Simulation summary

Within r²SCAN, the (101) surface plane of tetragonal Hf2 Ni2 Sn1 [P4₂/mnm, No. 136] (remark: on (101)) is found to have a barrier to splitting gaseous N2 in r2SCAN of 0.00 eV.